First-principles data

compound  symmetry  functional  remark  result
Al1 P1 Se1 Zn1  R3m  r2SCAN meta-GGA  -  cell volume V (hexagonal axes) 257.9 Å³; number of atoms in the cell 12
Ba4 P2 S1  I-42d  r²SCAN+rVV10  -  cell volume V 906.1 Å³; number of formula units Z 4; volume per atom 32.36 Å³
Cu1 Ni1 Ru1  I4mm  PET-MAD-S 1.6 (machine-learned potential)  -  cell volume V 71.51 Å³; number of formula units Z 2; volume per atom 11.92 Å³
Br1 Cl3 Si1  Pmn2_1  rVV10  -  cell volume V 289.4 Å³; number of formula units Z 2
As5 Ga1 In4  Imm2  DFT (PBEsol)  -  cell volume V 540.4 Å³; number of formula units Z 2; volume per atom 27.02 Å³
Co1 Pt1 Rh6  Cmmm  HSE03  doubtful  cell volume V (16 atoms) 218.9 Å³; volume per atom 13.68 Å³
Ga3 Mg2 Si4 Sr2 Zn1  Cm  DFT (PBEsol)  -  cell volume V 476.0 Å³; number of formula units Z 2
F6 Ta1 Tl1  R-3  r2SCAN meta-GGA  -  cell volume V (hexagonal axes, 24 atoms) 467.3 Å³; volume per atom 19.47 Å³
Ba24 O40 Si1 Sn7  I-4m2  HSE06 hybrid DFT  -  cell volume V 2631 Å³; number of formula units Z 2
hexagonal Li3Sb  P63/mmc  DFT-LDA  -  cell volume V (Z = 2) 147.6 Å³
Ag1 Al2 P1 Se2  I-4m2  r²SCAN+rVV10  -  cell volume V (Z = 2) 275.3 Å³; volume per atom 22.94 Å³
ordered Ge0.9Si0.1  I-4m2  GFN1-xTB (tight binding)  -  cell volume V 482.8 Å³; number of atoms in the cell 20
Sc17GaTe9S18  Imm2  HSEsol  -  cell volume V 2184 Å³; number of atoms in the cell 90; volume per atom 24.27 Å³
Al1 H5 K2  P4/mmm  PET-OMat-S (machine-learned potential)  -  cell volume V (Z = 1) 127.0 Å³
Al1 N4 Sc2 Y1  Cmmm  PET-OMat-S (machine-learned potential)  -  cell volume V 185.3 Å³; number of atoms in the cell 16; volume per atom 11.58 Å³
Ba3 O6 Se1  R-3  r2SCAN meta-GGA  -  cell volume V (hexagonal axes, Z = 3) 475.2 Å³
Au2 Cl4 Mg1  P2/m  r²SCANh  -  cell volume V (Z = 1) 198.1 Å³
CsAu2  P6/mmm  DFT (PBEsol)  -  cell volume V (Z = 1) 95.73 Å³; volume per atom 31.91 Å³
C1 Pb5 Si1 Sn1  I-4  HSE12s  -  cell volume V (16 atoms) 490.3 Å³
Cu7 Pd1  Fm-3m  MS-PBEl  -  cell volume V (Z = 4) 380.7 Å³; volume per atom 11.90 Å³
Zr2NbC2N  P-3m1  DFT (PBEsol)  -  cell volume V 70.99 Å³; number of atoms in the cell 6
Pb6HgSe3Te4  R3m  MACE-MPA-0 (machine-learned potential)  -  cell volume V (hexagonal axes) 1787 Å³; number of atoms in the cell 42
O6 W1 Yb1 Zr1  P4mm  DFT (PBE)  -  cell volume V (Z = 1) 126.2 Å³
B3 N8 V3  P-6  PET-MAD-S 1.6 (machine-learned potential)  -  cell volume V 134.6 Å³; number of atoms in the cell 14
Ag4 Be1 F4  F-43m  HSE06 hybrid DFT  -  cell volume V 677.9 Å³; number of atoms in the cell 36
Al1 As1 B2 P1 Sb1  Cm  HISS  -  cell volume V 411.8 Å³; number of atoms in the cell 24
Ag3 Cu2 Sr1  R3m  PBEsol+D3(BJ)  -  cell volume V (hexagonal axes) 315.6 Å³; number of atoms in the cell 18
Ca4BiTe2Br  I4/mmm  DFT (PBEsol)  -  cell volume V 496.0 Å³; number of atoms in the cell 16; volume per atom 31.00 Å³
Ni2GaAl  P4/mmm  rSCAN  -  cell volume V 47.29 Å³; number of formula units Z 1
O2 Sn1 Zn1  P4mm  SevenNet-0+D3(BJ) (machine-learned potential)  doubtful: it relaxed to a cell whose proportions differ from the given one's by over 8%  cell volume V 60.58 Å³; number of formula units Z 1; volume per atom 15.14 Å³
TiSnSe4  P2/m  DFT-LDA  -  cell volume V 136.1 Å³; number of atoms in the cell 6
La2FeCu6Cd3  P2/m  DFT (PBE)  -  cell volume V (12 atoms) 224.4 Å³